Computed values

Ag2Se (space group R-3) | DFT-r2SCAN | conventional cell volume (hexagonal axes, Z = 18): 1205 Å³
NpH3 (space group P-3m1) | DFT-r2SCAN | conventional cell volume: 79.19 Å³ | number of formula units Z: 2 | volume per atom: 9.899 Å³
ordered PbS0.8Se0.2 (space group C2/m, monoclinic) | PET-MAD-S 1.6 (machine-learned potential) | volume of the unit cell (20 atoms): 546.0 Å³
TaGeAs (space group P4/nmm, tetragonal) | DFT-r2SCAN | unit cell volume (6 atoms): 101.6 Å³
ScInCrO5 (space group Cmc2_1, orthorhombic) | PBE+U | conventional cell volume (32 atoms): 418.6 Å³
Ba3InCmS6 (space group R-3c, rhombohedral) | r²SCAN+rVV10 | unit cell volume (hexagonal axes): 1767 Å³ | number of atoms in the cell: 66 | volume per atom: 26.78 Å³
AlInNb2O8 (space group P2) | OFR2 | conventional cell volume: 132.5 Å³ | number of formula units Z: 1 | volume per atom: 11.04 Å³
α-antimony telluride | rev-vdW-DF2 | volume of the conventional unit cell (hexagonal axes): 489.9 Å³ | number of atoms in the cell: 15
KSrHfBiO6 (space group P4_2/mmc, tetragonal) | SevenNet-0 (machine-learned potential) | volume of the conventional unit cell: 295.1 Å³ | number of atoms in the cell: 20
perovskite potassium nickel trifluoride | DFT-PBE | unit-cell volume (5 atoms): 66.19 Å³ | volume per atom: 13.24 Å³
GeSi5C5Sn (space group R3, rhombohedral) | DFT-PBEsol | unit-cell volume (hexagonal axes): 462.9 Å³ | number of atoms in the cell: 36
tolbachite (copper(II) chloride) (space group C2/m, monoclinic) | PBE+D3(BJ) | unit cell volume: 130.4 Å³ | number of atoms in the cell: 6
zinc-blende GaN (space group F-43m) | DFT (LDA) | unit cell volume (Z = 4): 89.19 Å³ | volume per atom: 11.15 Å³
Ag2CdSnTe3Se (space group Cm) | PET-OMat-S+D3(BJ) (machine-learned potential) | cell volume: 507.7 Å³ | number of formula units Z: 2
Ti4Al2CN (space group P-3m1, trigonal) | DFT-r2SCAN | cell volume V: 107.6 Å³ | number of formula units Z: 1
Pt2Al3 (space group P-3m1) | DFT-PBE | cell volume: 81.36 Å³ | number of atoms in the cell: 5
Rb2AsBr5 (space group I4mm, tetragonal) | BLYP | volume of the conventional unit cell: 688.2 Å³ | number of atoms in the cell: 16
SnGe5Se3Te3 (space group Cm) | DFT-PBEsol | cell volume: 592.2 Å³ | number of atoms in the cell: 24
MgCdS2 (space group Pna2_1, orthorhombic) | DFT-r2SCAN | unit-cell volume: 383.7 Å³ | number of formula units Z: 4
ZrHfSe2Te2 (space group P2/m, monoclinic) | r²SCAN+D3(BJ) | volume of the conventional unit cell: 169.9 Å³ | number of atoms in the cell: 6
Zn6HfO8 (space group Fm-3m) | optPBE-vdW | volume of the conventional unit cell (Z = 4): 674.0 Å³
BiCuO2 (space group C2/c) | r²SCAN+U | unit-cell volume (Z = 4): 274.2 Å³
TiCu2Al (space group P4mm, tetragonal) | DFT-r2SCAN | conventional cell volume: 54.30 Å³ | number of atoms in the cell: 4
In3As2Sb (space group P3m1, trigonal) | r²SCAN-L | cell volume V (Z = 1): 185.8 Å³ | volume per atom: 30.97 Å³